First-principles data

monoclinic MnSbF8 (C2/c, No. 15) by r²SCAN+U+rVV10 => cell volume V (40 atoms) 555.2 Å³
tetragonal ZrCuAl2 (P4/mmm, No. 123) by AM05 => cell volume V (Z = 1) 63.86 Å³, volume per atom 15.97 Å³
orthorhombic PtSc2MoO6 (Cmmm, No. 65) by r²SCAN => cell volume V (Z = 2) 233.4 Å³
α-caesium lead triiodide by PET-MAD-S 1.6+D3(BJ) (machine-learned potential) => cell volume V 250.0 Å³, number of formula units Z 1, volume per atom 50.00 Å³
tetragonal ordered LiCu2Ge0.5Si0.5 (P4/mmm, No. 123) by r²SCAN => cell volume V (8 atoms) 96.00 Å³
wurtzite-derived Zn3MoN4 by r²SCAN => cell volume V 193.6 Å³, number of atoms in the cell 16
jamesonite Pb4FeSb6S14 by HSE06 => cell volume V (50 atoms) 1256 Å³
ilmenite-type ZnSnO3 (R-3) by GGA-PBE => cell volume V (hexagonal axes, 30 atoms) 358.0 Å³
BiTeI (P3m1) by r²SCAN+D4 => cell volume V (Z = 1) 117.1 Å³
monoclinic Ca2CdO3 (C2/c, No. 15) by GGA-PBEsol => cell volume V (24 atoms) 318.0 Å³
monoclinic Ta6FeRu (C2/m, No. 12) by optPBE-vdW => cell volume V (32 atoms) 535.1 Å³
MgHg2ZnTe4 (R3m) by r²SCAN => cell volume V (hexagonal axes, 24 atoms) 799.4 Å³
orthorhombic Cr2TiHf2N5 (Imm2, No. 44) by r²SCAN => cell volume V 204.5 Å³, number of formula units Z 2
GdRh2Si2 (I4/mmm) by GGA-PBE => cell volume V (Z = 2) 166.7 Å³
YbMg2FeH8 (P-3m1) by r²SCAN => cell volume V 102.4 Å³, number of formula units Z 1
tetragonal Ta4BC (P4/mbm, No. 127) by PET-OMat-S (machine-learned potential) => cell volume V (24 atoms) 323.1 Å³